Calculations on Cu2 Mg1 Sc1 [#123] with r²SCAN yield a density of states at the Fermi energy of 0.51 per eV per atom. With r²SCAN, we obtain for NiPt2 [P-3m1] a density of states at the Fermi energy of 0.48 per eV per atom. Calculations on ScRh4Sn6 [I-42m] with r²SCAN yield a density of states at the Fermi energy of 0.47 per eV per atom. With r2SCAN+rVV10, we obtain for Bi1 Pd1 Ti2 [#164] a density of states at the Fermi energy of 0.62 per eV per atom. Calculations on YPt2Si2 [I4/mmm] with r²SCAN yield a density of states at the Fermi energy of 0.54 per eV per atom. Calculations on Ge3 La2 Ni1 [#25] with r²SCAN yield a density of states at the Fermi energy of 0.37 per eV per atom. Calculations on Zr11Ni4Au9 [Cmmm] with r²SCAN yield a density of states at the Fermi energy of 0.50 per eV per atom. Calculations on Cu2 Sc3 [#123] with r²SCAN yield a density of states at the Fermi energy of 0.69 per eV per atom.